DFT results

r²SCAN run on Li5AuO4 in C2/m finished: formation energy = -1.7 eV/atom
r²SCAN with the coupling to phonons run on IrMg2H2 in Cmmm finished: electronic heat capacity coefficient γel (r2SCAN functional) = 1.84 mJ/(mol K²)
r²SCAN run on ScRbO2 in R-3m finished: electron large-polaron effective mass = 1.029 m_0, Fröhlich αe = 2.44, large electron polaron binding energy = 168.5 meV, mode-averaged longitudinal polar-optical phonon energy = 67 meV, optical dielectric constant entering the Fröhlich polaron model = 3.75, static relative permittivity εs entering the polaron model = 17.3
r²SCAN with independent particles and HSE06's gap, at 589 nm run on potassium azide in C2/m, gap: HSE06, wavelength: 589, thickness: 500 finished: real part of the refractive index at 589 nm (provided the direct gap exceeds the photon energy) = 1.76, refractive-index anisotropy Δn at 589 nm (when below the direct energy gap) = 0.828